First-principles data

Task: estimate the r²SCAN result for orthorhombic LaYNi10 [Pmmm].
Answer: net magnetization 0.30 μ_B/atom

Task: estimate the r2SCANh result for cubic uranium trialuminide (UAl3) [Pm-3m] (remark: in its own antiferromagnetic order).
Answer: net magnetization 0.00 μ_B/atom

Task: estimate the r²SCAN result for monoclinic NaV3O7 [C2] (remark: the magnetic order is undecided).
Answer: net magnetization 0.18 μ_B/atom

Q: What does r²SCAN give for monoclinic BiNb2O6 [C2/m]?
A: The net magnetization is 0.00 μ_B/atom.